InZr2SnTe2 (P-4m2) was studied in r2SCAN, where its conventional cell volume (Z = 1) equals 146.2 Å³.
Within r2SCAN+D4, rock-salt DyAs is found to have a unit cell volume (8 atoms) of 193.6 Å³.
IrCoAl2 (Fm-3m) was studied in PBE, where its cell volume equals 204.7 Å³, its number of formula units Z equals 4 and its volume per atom equals 12.79 Å³.
Li2PtPdZn4 (R-3m) was studied in LDA, where its volume of the unit cell (hexagonal axes, 24 atoms) equals 314.7 Å³.
Ga4NP2As (I-42m) was studied in PET-OMAD-S+D3(BJ) (machine-learned potential), where its unit-cell volume equals 280.2 Å³ and its number of atoms in the cell equals 16.
Within HSE06, Nb4W3Al (Pmmm) is found to have a cell volume V (8 atoms) of 133.6 Å³.
Within r2SCAN+rVV10, Na2TeO3 (P21/c) is found to have a unit cell volume of 337.4 Å³ and a number of atoms in the cell of 24.
Within r2SCAN+rVV10, Ag3AlP2 (P1) is found to have a volume of the unit cell of 1456 Å³ and a number of atoms in the cell of 78.
Al6P5As (P-4m2) was studied in PBEsol, where its cell volume (12 atoms) equals 250.3 Å³.
LaNbO4 (P-4m2) was studied in MACE-MPA-0+D3(BJ) (machine-learned potential), where its unit cell volume (Z = 1) equals 74.62 Å³.
Within r2SCAN, Ca5Ac2 (I4/mmm) is found to have a volume of the conventional unit cell of 617.1 Å³ and a number of atoms in the cell of 14.
BaLa5S8 (I-4) was studied in r2SCAN+D4, where its unit-cell volume (Z = 2) equals 687.3 Å³.